crystal, symmetry, system, method, remark, Sommerfeld coefficient γ [mJ/(mol K²)]
trigonal TaMoFe4, P-3m1, -1.2% equibiaxial strain in (0001), PBEsol+DMFT, -, 35.898
monoclinic NiAu2Zn2, C2/m, -, PBEsol+DMFT, -, 6.450
tetragonal Fe2CrCSn, P4/mmm, "(001) biaxial strain, ε∥ = +2%, ε⊥ = 0", PBEsol+DMFT, -, 73.10
tetragonal VMn2Zn, P4/mmm, -, PBEsol+DMFT, -, 56.28
tetragonal NbMoCu6, P4/mmm, -, PBEsol+DMFT, -, 9.848
tetragonal Co3Ni2, P4/mmm, +0.75% equibiaxial strain in (110), PBEsol+DMFT, -, 86.65
tetragonal Ti2Pd5Cu, I4/mmm, -, PBEsol+DMFT, -, 36.896
Ni3Pd3InSn, Pm, -, PBEsol+DMFT, -, 14.176
ZrCoSi2, R-3m, -, PBEsol+DMFT, -, 6.208
Rh8Co, I4/mmm, "(100) surface, 8.0 Å film", PBEsol+DMFT, not the ground state, 56.646
cubic barium vanadium trisulfide (BaVS3), Pm-3m, under 4 GPa, PBEsol+DMFT, -, 7.875
rhombohedral SrNiCu2, R-3m, -, PBEsol+DMFT, -, 5.812